Computed values

Within DFT-PBEsol, the indium gallium aluminum phosphide In2Ga4AlP7 in Imm2 (-1% uniaxial strain along [100]) is found to have an E_strain of 0.807 meV/atom and an applied uniaxial stress (σ > 0 for tension) of -1.202 GPa.
Fe2Co2Pd3 intermetallic in R3m (+2.4% biaxial strain in the (0001) plane, other dimensions held) was studied in EAM (force field), where its E_strain equals 18.09 meV/atom and its average in-plane stress (tensile positive) equals 8.776 GPa.
Hg3Zn5S5Se3 in P3m1 (+2.4% biaxial strain in the (0001) plane) was studied in r2SCAN+rVV10, where its E_strain equals 8.588 meV/atom and its average in-plane stress (tensile positive) equals 2.465 GPa.
Within DFT-PBEsol, the calcium magnesium oxide CaMgO2 in Pmmn (+0.8% biaxial strain in the (001) plane) is found to have an E_strain of 1.275 meV/atom and an average in-plane stress (tensile positive) of 2.196 GPa.
HgZnSeS in Cc (-1.2% uniaxial strain along [010]) was studied in DFT-r2SCAN, where its E_strain equals 0.679 meV/atom and its applied uniaxial stress (σ > 0 for tension) equals -0.751 GPa.
TiVWCo9 intermetallic in R3m (-2.4% biaxial strain in the (11-20) plane) was studied in PET-OMat-S (machine-learned potential), where its E_strain equals 18.35 meV/atom and its average in-plane stress (tensile positive) equals -11.13 GPa.
Within PBEsol+D3(BJ), Sn4SiGe3 in Cm (-0.5% uniaxial strain along [001]) is found to have an E_strain of 0.184 meV/atom and an applied uniaxial stress (σ > 0 for tension) of -0.454 GPa.
Within DFT-r2SCAN, the lead cadmium tin sulfide Pb2CdSn2S5 in R-3m (+0.75% biaxial strain in the (0001) plane) is found to have an E_strain of 0.784 meV/atom and an average in-plane stress (tensile positive) of 0.679 GPa.
Within MACE-MPA-0 (machine-learned potential), Co2Pt2PdNi intermetallic in P4mm (+1.5% biaxial strain in the (001) plane, other dimensions held) is found to have an E_strain of 8.338 meV/atom and an average in-plane stress (tensile positive) of 6.360 GPa.
Within SOGGA11, the potassium silver iridium chloride K2AgIrCl6 in P-3m1 (+1% uniaxial strain along [1-100], other dimensions held) is found to have an E_strain of -0.260 meV/atom and an applied uniaxial stress (σ > 0 for tension) of 0.207 GPa.
NaScAs2O7 in C2 (-1% biaxial strain in the (001) plane) was studied in DFT-r2SCAN, where its E_strain equals 1.241 meV/atom and its average in-plane stress (tensile positive) equals -1.327 GPa.
monoclinic AlNbO4 (-2% biaxial strain in the (001) plane) was studied in DFT (LDA), where its E_strain equals 12.25 meV/atom and its average in-plane stress (tensile positive) equals -8.716 GPa.